Crystal	Symmetry	Method	Result	measured
GaAl2BN4	I-4	r2SCAN meta-GGA	cell volume per atom 9.4 Å³ per atom	-
A15 V$_3$Ge	Pm-3n	SCAN	enthalpy of formation -0.42 eV atom⁻¹	formation enthalpy = -141.2 kJ/mol (cubic, 298 K)
La$_2$Zn$_4$AlGe$_3$	P-4m2	r2SCAN meta-GGA	number of electrons in occupied 3p states per Al atom 2.5; mean energy of the filled aluminum 3p states measured from the Fermi level -3.43 eV; number of electrons in occupied 4s states per Ge atom 1.5; mean energy of the filled germanium 4s states measured from the Fermi level -9.27 eV; number of electrons in occupied 4p states per Ge atom 3.5; mean energy of the filled germanium 4p states measured from the Fermi level -3.52 eV	-
Pt11In5	P2/m	r2SCAN meta-GGA	plasma frequency 2.41 eV; root-mean-square Fermi velocity 2.85 ×10⁵ m/s; ρ$_0$ × λ 26.5 ×10⁻¹⁶ Ω m²; smallest intraband plasma frequency 2.26 eV; Drude plasma energy (maximum over directions) 2.51 eV; ρ$_{0λ}$ along the best axis 23.4 ×10⁻¹⁶ Ω m²	-